| compound | space group | system | method | workfunction [eV] |
|---|---|---|---|---|
| DyFe₄Al₈ | I4/mmm, tetragonal | (1 0 0) surface, DyAl₄ termination above Al | r²SCAN | 4.2 |
| FeRh₆B₃ | Cmc2₁, orthorhombic | (0 1 0) surface | r²SCAN | 4.6 |
| MgRh₆As₄ | P-6m2, hexagonal | (10-10) surface, Mg termination above 2 Rh | r²SCAN | 3.9 |
| YScIr₂ | P4/mmm, tetragonal | (1 0 0) surface, YSc termination above 2 Ir | r²SCAN | 3.5 |
| Mg₄La₂PtAg | Amm2, orthorhombic | (1 1 0) surface, 5.8 Å thick film | PBEsol | 3.5 |
| Ba₆CaMg | - | film, in (100) orientation,, ~10 Å thick ({110} of the parent tetragonal lattice), outermost Ca replaced by Eu | PBEsol | 2.5 |
| Hf₂Rh₂Au | P4/mbm, tetragonal | (1 0 1) surface, 10.3 Å thick film | r²SCAN+SOC | 3.8 |
| Cu₂In₂Sb | C2/m, monoclinic | (1 0 0) surface, 12.9 Å thick film | LDA | 4.3 |
| Sr₂NbO₄ | I4/mmm, tetragonal | (1 0 0) surface, 8.0 Å thick film | r²SCAN | 2.2 |
| NbRh₅ | Cmmm, orthorhombic | (1 0 0) surface, 5.7 Å thick film | HISS | 4.7 |
| Ni₃GaTe₂ | - | two-dimensional crystal, bilayer, one layer rotated by 180°, Te directly above Ga | LDA | 4.5 |
| Pd2In3 | P-3m1 | (01-12) surface | r²SCAN | 4.5 |